First-principles data

Calculations on ThHf2N4 in Cmcm with r²SCAN yield a N 2p orbital occupancy per atom of 4.1 and a nitrogen 2p band centre (filled states only, Fermi level at zero) of -2.57 eV.
With r²SCAN, we obtain for Cs₃ScF₆ in No. 128 a Cs 5p orbital occupancy per atom of 5.9, an occupied Cs 5p band center relative to the valence band maximum of -4.68 eV, a Sc 3d orbital occupancy per atom of 1.0, an occupied Sc 3d band center relative to the valence band maximum of -1.41 eV, a F 2p orbital occupancy per atom of 5.7 and an occupied F 2p band center relative to the valence band maximum of -0.79 eV.
With r²SCAN, we obtain for TaMoCo₄ in No. 164 a Ta 5d orbital occupancy per atom of 4.2, a tantalum 5d band centre (filled states only, Fermi level at zero) of -2.48 eV, a Mo 4d orbital occupancy per atom of 5.4, a molybdenum 4d band centre (filled states only, Fermi level at zero) of -2.48 eV, a Co 3d orbital occupancy per atom of 7.7 and a cobalt 3d band centre (filled states only, Fermi level at zero) of -2.86 eV.
With r²SCAN, we obtain for Fe₅Si in No. 164 a Fe 3d orbital occupancy per atom of 6.8, an iron 3d band centre (filled states only, Fermi level at zero) of -2.61 eV, a Si 3p orbital occupancy per atom of 3.3 and a silicon 3p band centre (filled states only, Fermi level at zero) of -4.70 eV.